Simulation summary

| compound | space group | system | method | remark | result |
|---|---|---|---|---|---|
| Au1 Ba1 Ge2 Si1 Sr1 | Fmmm, No. 69 | - | r²SCAN | - | incompressibility 59 GPa |
| Cu5InSb | P4/mmm | - | WC | - | ΔEf 0.2 eV per atom |
| Hf1 Mn1 Ru2 Sc2 | I4/mmm, No. 139 | - | GGA-PBEsol | - | computed energy band gap 0.0 eV |
| CuGa2Se3Br | Cm | - | r2SCAN+rVV10 shifted to the HSE06 gap | - | refractive index n along [010] at λ = 589 nm 2.74; refractive index at 589 nm in a direction 4° from the a axis 2.75; 589 nm index of refraction with vibration direction nearly normal to (001) 2.87 |
| BiSb3Te6 | R3m | (0001) surface, ending in Te over Sb, Te, Sb, Te, Te and Sb, from the bulk band edges | r2SCAN+rVV10 | - | surface ionisation energy 4.7 eV |
| Ag1 Br8 Cu1 Ga2 | C2, No. 5 | - | PBEsol+D3(BJ) | - | effective mass of electrons 0.34 m0 |
| Al3 Fe2 | I4/mmm, No. 139 | (1 0 1) facet, top layer half a plane of Al, then Al and Fe | r²SCAN | - | azimuthally averaged tensile surface stress 1.8 N/m |
| AgInSiSe4 | I-4 | - | r2SCAN+rVV10 | without LO-TO splitting | maximum zone-center phonon frequency (no LO-TO splitting) 425 cm⁻¹ |
| orthorhombic distrontium silicide | - | conduction electrons | r2SCAN + SOC | The undoped crystal's own electrons and holes change the coefficient by 10 μV/K or more up to 10¹⁹ per cm³ at 900 K, and the second set's often at heavier doping and lower temperature too. Those values hang on the gap, and on giving electrons and holes the same relaxation time. r2SCAN usually makes a gap too narrow | maximum PF/τ at 600 K 22 ×10¹⁰ W/(m K² s); maximum PF/τ at 900 K 35 ×10¹⁰ W/(m K² s) |
| In1 Ir1 Mg1 | P4₂/mmc, No. 131 | - | r²SCAN | - | V/N 20 Å3/atom |
| Cr1 Se3 Tb1 | Pnma, No. 62 | double counting: following, kelvin: 600 | r2SCAN+DMFT at 600 K | 4f levels left out | proportion of states on the magnetic ions at the poorer edge of the DMFT band gap, defined as 0 if the gap is absent or set by a broad band 25 % |
| Cs2LiPO4 | Cmc21 | holes | r2SCAN + SOC | The holes are so heavy that they may hop rather than move in bands, which the calculation assumes | S (600 K, doping 1e+18 cm⁻³) 818 μV K⁻¹; S (600 K, doping 1e+19 cm⁻³) 620 μV K⁻¹; S (600 K, doping 1e+20 cm⁻³) 422 μV K⁻¹; S (600 K, doping 1e+21 cm⁻³) 224 μV K⁻¹ |
| Bi1 In2 Te3 | Immm, No. 71 | (0 0 1) facet | r²SCAN | - | E_surf 0.2 J m-2 |
| Ga3Sn4 | C2/m | - | r²SCAN | - | Im ε_inter at ħω = 3 eV 3.3; Im ε_inter at ħω = 5 eV 3.5 |
| Ba1 Li2 P2 | I4/mmm, No. 139 | - | r²SCAN | - | effective mass of electrons 0.41 m0 |
| Ni1 Pd2 Sc5 | Pbam, No. 55 | - | r²SCAN | - | bandwidth of hyperbolic dispersion 0.00 eV; ⟨ε2^inter⟩ (800–2500 nm) 36 |